First-principles data

Compound & Symmetry & Functional & Result \\
\hline
Sc$_8$As$_3$Te$_4$Se & R$\bar{3}$m & r2SCAN & ε″ (interband, 3 eV) 7.2; ε″ (interband, 5 eV) 9.2 \\
Ca$_2$Zn$_4$InAl$_3$ & P$\bar{4}$m2 & r2SCAN & ε″ (interband, 0.5 eV) 21; ε″ (interband, 0.75 eV) 19; ε″ (interband, 1 eV) 15; ε″ (interband, 1.25 eV) 12; ε″ (interband, 1.5 eV) 14; ε″ (interband, 2 eV) 22 \\
TiPtCu & I4mm & r2SCAN & ε″ (interband, 3 eV) 29; ε″ (interband, 5 eV) 10 \\
YScHf$_2$As$_4$ & P2/m & r2SCAN & ε″ (interband, 3 eV) 10; ε″ (interband, 5 eV) 11 \\
Zr$_6$Ir$_7$Ga$_{16}$ & Fm$\bar{3}$m & r2SCAN & ε″ (interband, 3 eV) 13; ε″ (interband, 5 eV) 12 \\
SrLa$_2$Sn$_2$ & P4/mbm & r2SCAN & ε″ (interband, 0.5 eV) 34; ε″ (interband, 0.75 eV) 25; ε″ (interband, 1 eV) 19; ε″ (interband, 1.25 eV) 20; ε″ (interband, 1.5 eV) 20; ε″ (interband, 2 eV) 18 \\
Ba$_3$Au$_2$Sb$_2$ & C2/m & r²SCAN+rVV10 & ε″ (interband, 0.5 eV) 16; ε″ (interband, 0.75 eV) 7.4; ε″ (interband, 1 eV) 10; ε″ (interband, 1.25 eV) 9.7; ε″ (interband, 1.5 eV) 9.2; ε″ (interband, 2 eV) 8.0 \\
BaLa$_3$Te$_4$ & Cmmm & r²SCAN+rVV10 & ε″ (interband, 3 eV) 2.0; ε″ (interband, 5 eV) 9.0 \\
Mg$_6$Ni$_7$Al$_{16}$ & Fm$\bar{3}$m & r2SCAN & ε″ (interband, 3 eV) 17; ε″ (interband, 5 eV) 8.2 \\
V$_4$Ru$_5$Ir & C2/m & r2SCAN & ε″ (interband, 0.5 eV) 72; ε″ (interband, 0.75 eV) 61; ε″ (interband, 1 eV) 50; ε″ (interband, 1.25 eV) 55; ε″ (interband, 1.5 eV) 56; ε″ (interband, 2 eV) 52 \\
Sc$_2$SnTe & I4$_1$/amd & r²SCAN+rVV10 & ε″ (interband, 3 eV) 13; ε″ (interband, 5 eV) 6.9 \\
NiSn & P6$_3$/mmc & r2SCAN & ε″ (interband, 3 eV) 16; ε″ (interband, 5 eV) 7.5 \\